DFT results

Y5Ge2B8 in P4/mbm by r²SCAN -> plasma frequency 2.73 eV, rms electron group velocity at EF 3.75 ×10⁵ m/s, figure of merit ρ0λ 27.3 ×10⁻¹⁶ Ω m², minimum unscreened plasma frequency 2.42 eV, highest plasma frequency ωp in any direction 2.87 eV, figure of merit ρλ along the optimal transport axis 25.6 ×10⁻¹⁶ Ω m²
C7H10O5 in P2_1 by r2SCAN+rVV10 -> me* 19.00 m_0
Ga4Al4Se7S in P3m1, +1.5% (0001) biaxial strain by PET-MAD-S 1.6+D3(BJ) (machine-learned potential) -> strain energy Es 4.035 meV per atom, average in-plane stress (σxx + σyy)/2 (tensile > 0) 1.735 GPa
Y4RuCd in F-43m, (100) surface by r²SCAN -> surface energy σ 1.15 J/m2
CsSbCl6 in R-3, biaxially strained by +2.4% in the (0001) plane, cell otherwise fixed by WC -> strain energy Es -0.606 meV per atom, average in-plane stress (σxx + σyy)/2 (tensile > 0) 0.168 GPa
K2(H6TeO6)(NO3)2·2H2O in P2_1/c by r2SCAN + spin-orbit coupling -> spin splitting of the valence band 0.00 meV, valence-band spin-splitting strength αv 0.00 eV Å, conduction-band spin splitting 0.00 meV, spin-splitting coefficient α for conduction electrons 0.00 eV Å
(SF3)(BF4) in P6_3mc by r2SCAN+rVV10 -> E_f -2.37 eV per atom [experiment: (SF3)(BF4) (phase not stated): formation enthalpy = -2025 kJ/mol, or -2.332 eV/atom (298 K)]
CaBi2O6 in P-31m by r2SCAN+rVV10 -> modulus of elasticity in shear 45 GPa, E-modulus 117 GPa
AlS in Pnnm by r²SCAN -> reflectivity at 58.4 nm (TDDFT) 5.3 %, reflectivity at 30.4 nm (TDDFT) 0.17 %, inverse absorption coefficient α⁻¹ at 58.4 nm from time-dependent density functional theory 29.0 nm, inverse absorption coefficient α⁻¹ at 30.4 nm from time-dependent density functional theory 426.7 nm
BaCo2Ga6Al3 in P6/mmm by r²SCAN -> Vzz(Ba) 1.14 ×10²¹ V/m², asymmetry parameter of the electric field gradient at Ba 0.00, magnitude of e²qQ/h at the Ba site 6.48 MHz, highest ν_NQR(Ba) 3.24 MHz, Vzz(Co) -1.67 ×10²¹ V/m², asymmetry parameter of the electric field gradient at Co 0.00
SrLaRu2Ge2 in P4mm by r²SCAN -> RMS Fermi speed 0.28 ×10⁶ m/s, logarithmic average phonon frequency ω_log 13 meV, ħω̄_2 16 meV, λ⟨ω²⟩ 100 meV², phonon energy at which the cumulative electron-phonon coupling λ(ω) reaches half its total 13 meV, highest phonon energy ħω_max 31 meV
Cs2Ni3S4 in Fmmm by PBEsol+DMFT -> largest long-lived d-shell local moment in the paramagnetic state 0.024 Bohr magnetons, max. instantaneous d moment 0.958 Bohr magnetons
Zr2CrAu in Fm-3m by LDA (VWN) -> electronic density of states near the Fermi level (within about 0.2 eV) 1.038 states/eV per atom, ⟨vF⟩ 2.806 10⁵ m/s
amorphous Al23.6Si18.5O29N29 by r2SCAN+rVV10 (remark: a learned potential made the glass) -> optical dielectric constant 3.43, zero-frequency dielectric constant 9.20
Ba2N2S in C2/c by r2SCAN+rVV10 -> elastic modulus c44 21.7 GPa, elastic modulus c55 31.2 GPa, elastic modulus c66 49.1 GPa, elastic modulus c15 -4.2 GPa, elastic modulus c25 -11.1 GPa, elastic modulus c35 15.2 GPa
tetragonal Ta5Si3 by r²SCAN -> resistivity ρa at T = 300 K 87 μΩ-cm, ρ (I ∥ c) at 300 K 57 μΩ-cm [experiment: resistivity = 108 μΩ cm]